Calculations on ilmenite sodium metaantimonate [R-3] with r2SCAN yield a unit cell volume (hexagonal axes, Z = 6) of 388.8 Å³ and a volume per atom of 12.96 Å³. Calculations on Nb2Ta2As3P5 [P1] with PET-OMat-S (machine-learned potential) yield a unit cell volume of 204.9 Å³ and a number of formula units Z of 1. With r2SCANh, we obtain for CdZnSi2P4 [I-4] a unit cell volume of 320.3 Å³ and a number of formula units Z of 2. Calculations on Ti4AuIn3 [P4/mmm] with r2SCAN yield a unit cell volume (8 atoms) of 147.1 Å³ and a volume per atom of 18.38 Å³. Calculations on In2SiGeO7 [P21] with PBEsol yield a unit cell volume (22 atoms) of 272.6 Å³ and a volume per atom of 12.39 Å³. With r2SCAN+D3(BJ), we obtain for Ag2CaSiSe4 [I222] a unit cell volume of 379.4 Å³ and a number of formula units Z of 2. Calculations on GaCu8 [I4/mmm] with r2SCAN+SOC yield a unit cell volume (18 atoms) of 211.6 Å³. Calculations on PtZr2H2 [I4/mmm] with SevenNet-0 (machine-learned potential) yield a unit cell volume (Z = 2) of 133.5 Å³ and a volume per atom of 13.35 Å³.